Simulation summary

At the PBEsol level, gallium(III) arsenide in P6₃/mmc shows a cell volume V of 76.95 Å³, a number of formula units Z of 2 and a volume per atom of 19.24 Å³.
According to r²SCAN, C₂ClFLa₂N₄ in Pm has a cell volume V (Z = 1) of 153.3 Å³.
According to r²SCAN, Sr2Pb2EuCu3O8 in P4/mmm has a cell volume V of 230.7 Å³ and a number of formula units Z of 1.
According to MACE-MPA-0 (machine-learned potential), GaIn₃Sb₄ in I-42m has a cell volume V of 550.1 Å³, a number of formula units Z of 2 and a volume per atom of 34.38 Å³.